formula & symmetry & case & functional & remark & result & experiment \\
\hline
Fm-3m Th(111) on P63/mmc WS2(0001) & - & - & r²SCAN+rVV10 & this method failed a lab check: work of separation & work of separation 1.12 J/m² & - \\
CuSn$_2$Sb$_3$ & Cc, monoclinic & - & r2SCAN & - & volume 31.7 Å³ per atom & - \\
CdMgZnTe$_3$ & Cc, monoclinic & - & PBEsol+D3 & - & volume 31.4 Å³ per atom & - \\
Ba$_3$CdRe$_2$O$_9$ & P$\bar{3}$m1, trigonal & - & r2SCAN & - & electrons per atom (filled shells, Ba 5p) 5.9; band centre from the valence band top (filled shells, Ba 5p) -12.92 eV; electrons per atom (filled shells, Cd 4d) 9.9; band centre from the valence band top (filled shells, Cd 4d) -8.69 eV; electrons per atom (filled shells, Re 5d) 4.3; band centre from the valence band top (filled shells, Re 5d) -4.92 eV & - \\
2H-MoS2 & P63/mmc & interstitial Mo & r²SCAN+rVV10 with HSE06 band edges & further charges may be stable & transition level above valence band (+3/+2) 0.27 eV; transition level below conduction band (+3/+2) 1.20 eV; transition level above valence band (+2/+1) 0.65 eV; transition level below conduction band (+2/+1) 0.82 eV; transition level above valence band (+1/-1) 1.10 eV; transition level below conduction band (+1/-1) 0.37 eV & - \\
V$_2$Ru$_3$As$_2$ & R3m, rhombohedral & - & r2SCAN & - & elastic constant (C11) 339 GPa; elastic constant (C12) 163 GPa; elastic constant (C13) 142 GPa; elastic constant (C33) 290 GPa; elastic constant (C44) 58.4 GPa; elastic constant (C14) -5.3 GPa & - \\
MgPdO3 & R3c & - & r2SCAN & - & elastic constant (C11) 307 GPa; elastic constant (C12) 127 GPa; elastic constant (C13) 139 GPa; elastic constant (C33) 262 GPa; elastic constant (C44) 129 GPa; elastic constant (C14) -21.1 GPa & - \\
Cu2ZnSiSe3S & P1 & - & HSE06 & - & computed band gap 2.15 eV & - \\
stannite-type Cu$_2$CdGeTe$_4$ & - & Sb on the Ge site, at the chemical potential limit most favorable to the defect & r²SCAN+rVV10 with HSE06 band edges & - & formation energy with Fermi level in mid gap 0.91 eV & - \\
Na3Ba3SbAs2 & P-62m & - & r²SCAN+rVV10 shifted to the HSE06 gap & - & computed onset above band gap 0.11 eV; onset of direct absorption at 10 per μm 2.29 eV; direct absorption at 589 nm 5.5 per μm; efficiency of an ideal solar cell 0.5 μm thick by direct absorption 28.1 % & - \\
MgB2C2 & Pnnm & (011) surface, ending in C over B & r2SCAN & - & surface energy 2.26 J/m² & - \\
CuAlCr4Se8 & F-43m & - & r2SCAN & - & field gradient Vzz (Cu) 0.00 ×10²¹ V/m²; field gradient Vzz (Al) 0.00 ×10²¹ V/m²; field gradient Vzz (Cr) -0.84 ×10²¹ V/m²; field gradient's asymmetry (Cr) 0.00; quadrupole coupling size (Cr) 3.06 MHz; highest NQR line (Cr) 1.53 MHz & - \\
Pt$_2$CuSn & I4/mmm, tetragonal & - & r2SCAN & - & absorption of a small sphere in water (400 to 700 nm) 17 μm²/μm³; absorption of a small sphere in water (700 to 1350 nm) 6.5 μm²/μm³ & - \\
Ce$_2$Co$_{12}$Si$_7$ & P$\bar{6}$, hexagonal & - & r2SCAN & - & largest atomic moment 1.23 μB; magnetisation 0.22 T; size of the spin polarisation at Fermi level 37 %; lead of parallel spins over the best other order 11 meV per magnetic atom & - \\
CuAlCl$_4$ & I$\bar{4}$, tetragonal & - & PBEsol & - & formation energy -1.21 eV per atom & - \\
Ta$_3$MoMn$_8$ & P3m1, trigonal & - & r2SCAN & - & computed band gap with spin-orbit coupling 0.00 eV & - \\
Rb12Au6O & R-3 & - & r2SCAN & - & electrons outside the atoms per formula unit 0.14 & - \\
LaAgAl$_4$ & C2/m, monoclinic & - & r2SCAN & - & mean Bader charge (La) 1.35 e; mean Bader charge (Ag) -1.98 e; mean Bader charge (Al) 0.16 e & - \\
Ca$_9$Sn$_3$N$_2$ & P$\bar{3}$m1, trigonal & 600 K & r2SCAN & - & median free path (heat carriers) 19 nm; median speed (heat carriers) 2.7 km/s; median lifetime (heat carriers) 6.1 ps & - \\
Pb$_2$Ti$_3$O$_8$ & C2/m, monoclinic & - & r2SCAN & - & static dielectric constant 61.6 & - \\
CaPuPd2P2 & P-3m1 & - & r2SCAN & - & computed band gap 0.00 eV & - \\
SrPdTe & F$\bar{4}$3m, cubic & - & PBEsol & - & formation energy -1.03 eV per atom & - \\
CaZn$_3$O$_4$ & Cm, monoclinic & Zn monovacancy, Wyck. 2a, frac. coords. 0.24 0 0.89 & r²SCAN with HSE06 band edges & further charges may be stable & transition level above valence band (+3/+2) 0.26 eV; transition level below conduction band (+3/+2) 2.77 eV; transition level above valence band (+2/0) 0.75 eV; transition level below conduction band (+2/0) 2.27 eV; transition level above valence band (-1/-2) 1.67 eV; transition level below conduction band (-1/-2) 1.36 eV & - \\
Nb$_2$OTe$_4$Cl$_{10}$ & P$\bar{1}$, triclinic & - & r²SCAN+rVV10 & - & formation energy -1.27 eV per atom & - \\
Pca21 ZrO2(100) on R-3 BaSnF6(10-10) & - & - & r²SCAN+rVV10 with HSE06 band edges & - & valence offset (film less substrate) 3.19 eV; conduction offset (film less substrate) 0.94 eV & - \\
Ba$_4$Sn$_3$O$_{10}$ & I4/mmm, tetragonal & interstitial O, at the chemical potential limit most favorable to the defect & r²SCAN with HSE06 band edges & further charges may be stable & formation energy with Fermi level at valence band top (charge +1) 1.05 eV; formation energy with Fermi level at valence band top (charge 0) 2.03 eV; formation energy with Fermi level at valence band top (charge -1) 4.85 eV; formation energy with Fermi level at valence band top (charge -2) 7.49 eV & - \\
LaPt$_4$Al$_3$ & R$\bar{3}$m, rhombohedral & +2.25% (11$\bar{2}$0) biaxial strain, out-of-plane dimension fixed & r2SCAN & - & density of states within about 0.2 eV of the Fermi level 0.253 states/eV per atom; energy relative to the unstrained cell 16.27 meV/atom; mean in-plane stress, positive in tension 6.183 GPa & - \\
Ca$_2$Mg$_3$Au$_4$ & P2$_1$/c, monoclinic & - & r2SCAN & - & states at Fermi level with spin-orbit coupling 0.38 per eV per atom & - \\
CsAmI3 & Cmcm & - & r²SCAN+rVV10 & - & nearest neighbours (Am–I) 3.19 Å; nearest neighbours (Cs–I) 3.83 Å & - \\
BiSeCl & Pnma & - & r²SCAN + spin-orbit coupling & - & valence spin splitting 0.00 meV; valence spin splitting coefficient α 0.00 eV Å; conduction spin splitting 0.00 meV; conduction spin splitting coefficient α 0.00 eV Å & - \\
ZrPt$_6$Si$_4$ & P$\bar{6}$m2, hexagonal & - & PET-OMat-S (machine-learned potential) & - & formation energy -0.77 eV per atom & - \\
orthorhombic PrGaO$_3$ & - & - & r2SCAN & - & static dielectric constant 21.2 & static permittivity = 24 (orthorhombic, 298 K) \\